{"compound": "Ni3Si", "space_group": "Pm-3m", "system": "+2% biaxial strain in the (110) plane, other dimensions held", "method": "AM05", "density of states within about 0.2 eV of the Fermi level [states/eV per atom]": 0.590, "mean Fermi velocity [10⁵ m/s]": 1.441, "energy relative to the unstrained cell [meV/atom]": 15.26, "mean in-plane stress, positive in tension [GPa]": 10.99}
{"compound": "orthorhombic TiRuAl4", "space_group": "Cmmm, #65", "method": "r²SCAN", "density of states within about 0.2 eV of the Fermi level [states/eV per atom]": 0.356}
{"compound": "Cu5InTe", "space_group": "P4/mmm", "method": "OFR2", "density of states within about 0.2 eV of the Fermi level [states/eV per atom]": 0.278}
{"compound": "fcc Ir", "space_group": "Fm-3m, #225", "method": "MN12-SX", "density of states within about 0.2 eV of the Fermi level [states/eV per atom]": 0.626, "mean Fermi velocity [10⁵ m/s]": 10.75}
{"compound": "AuZn5", "space_group": "P21/m", "system": "(010) surface, 16.0 Å film", "method": "r²SCAN", "density of states within about 0.2 eV of the Fermi level [states/eV per atom]": 0.278}
{"compound": "orthorhombic Y5PAs4", "space_group": "Immm, #71", "method": "MS-PBEl", "density of states within about 0.2 eV of the Fermi level [states/eV per atom]": 0.088}
{"compound": "orthorhombic Ti2Ta3V3", "space_group": "Immm, #71", "system": "on the lattice of Ti2Ta3Nb3", "method": "GGA-PBEsol", "density of states within about 0.2 eV of the Fermi level [states/eV per atom]": 1.704}
{"compound": "CaCu3PdZn2", "space_group": "Fmm2", "system": "+1.6% biaxial strain in the (001) plane, other dimensions held", "method": "GGA-PBEsol", "remark": "doubtful", "density of states within about 0.2 eV of the Fermi level [states/eV per atom]": 0.362}